Simulation summary

Task: estimate the PBE+D3(BJ) result for In$_{3}$Te$_{4}$ [R$\bar{3}$m].
Answer: cell volume (hexagonal axes) 631.2 Å³ and number of atoms in the cell 21

Q: What does PBEsol give for BAlN$_{2}$ [R$\bar{3}$m]?
A: The cell volume (hexagonal axes) is 81.36 Å³, the number of formula units Z is 3 and the volume per atom is 6.780 Å³.

Task: estimate the r2SCAN+rVV10 result for Cs$_{2}$YBiS$_{4}$ [P2/c].
Answer: cell volume (Z = 2) 470.4 Å³

Task: estimate the SevenNet-l3i5 (machine-learned potential) result for SrZn$_{2}$Pd$_{3}$ [P6/mmm].
Answer: cell volume (Z = 1) 113.1 Å³

Q: What does LDA give for LaYO$_{3}$ [P3m1]?
A: The cell volume (Z = 1) is 71.27 Å³.

Task: estimate the PET-OMat-S (machine-learned potential) result for Zn$_{2}$SSe [R3m].
Answer: cell volume (hexagonal axes) 262.6 Å³ and number of formula units Z 3

Q: What does HSE06+D3 give for Cu$_{3}$SbS$_{3}$ [Pnma]?
A: The cell volume (28 atoms) is 485.5 Å³.

Q: What does SevenNet-l3i5 (machine-learned potential) give for HgInCl [F$\bar{4}$3m]?
A: The cell volume is 416.6 Å³, the number of atoms in the cell is 12 and the volume per atom is 34.72 Å³.

Task: estimate the r2SCAN result for Mo$_{2}$BH [Cmcm].
Answer: cell volume (Z = 4) 153.8 Å³

Task: estimate the MACE-MPA-0 (machine-learned potential) result for Cu$_{2}$FeH$_{6}$ [Fm$\bar{3}$m].
Answer: cell volume 214.3 Å³ and number of atoms in the cell 36

Q: What does PBEsol give for wurtzite BeTe [P63mc]?
A: The cell volume is 88.34 Å³, the number of formula units Z is 2 and the volume per atom is 22.09 Å³.

Task: estimate the PBEsol result for Ca$_{2}$FeTaO$_{6}$ [P4/mmm].
Answer: cell volume 117.5 Å³ and number of atoms in the cell 10

Task: estimate the PBEsol result for Ti$_{3}$In [I4/mmm].
Answer: cell volume 139.4 Å³, number of formula units Z 2 and volume per atom 17.43 Å³

Task: estimate the r2SCAN result for ZrTa$_{3}$Ga$_{2}$ [Fmm2].
Answer: cell volume (Z = 4) 419.5 Å³

Q: What does r2SCAN give for IrRhNiAl3 [P4mm]?
A: The cell volume is 76.84 Å³ and the number of atoms in the cell is 6.

Q: What does SCAN give for LiSrPO$_{4}$ [P6$_{1}$]?
A: The cell volume is 525.8 Å³, the number of atoms in the cell is 42 and the volume per atom is 12.52 Å³.

Task: estimate the LDA result for Al [Pa$\bar{3}$].
Answer: cell volume 131.4 Å³ and number of atoms in the cell 8

Task: estimate the HSE06 result for AuSe [C2/m].
Answer: cell volume 224.4 Å³ and number of atoms in the cell 8

Q: What does r2SCAN give for MgTa$_{2}$N [P6$_{3}$/mmc]?
A: The cell volume (8 atoms) is 120.1 Å³ and the volume per atom is 15.01 Å³.

Task: estimate the MACE-MPA-0 (machine-learned potential) result for CsYO$_{2}$ [P4mm].
Answer: cell volume 96.35 Å³, number of atoms in the cell 4 and volume per atom 24.09 Å³

Task: estimate the r2SCAN result for CsZnBiF6 [P312].
Answer: cell volume 188.5 Å³, number of atoms in the cell 9 and volume per atom 20.94 Å³

Q: What does MACE-MPA-0 (machine-learned potential) give for FeAg$_{3}$ [Pm$\bar{3}$m] (remark: not the ground state)?
A: The cell volume (Z = 1) is 67.03 Å³ and the volume per atom is 16.76 Å³.

Task: estimate the PET-OMAD-S (machine-learned potential) result for Ca$_{7}$MgC$_{16}$ [Fmmm].
Answer: cell volume 1566 Å³ and number of formula units Z 4

Q: What does HSE06 give for La2AlSi [Pmc21]?
A: The cell volume is 220.1 Å³ and the number of atoms in the cell is 8.